Simulation summary

compound, space group, method, magnitude of the valence-band spin splitting [meV], CB spin splitting [meV], CB spin-splitting coefficient α [eV Å]
InTaTeO5(TeO3), "Pca2_1, orthorhombic", r²SCAN+SOC, 0.00, 0.00, 0.13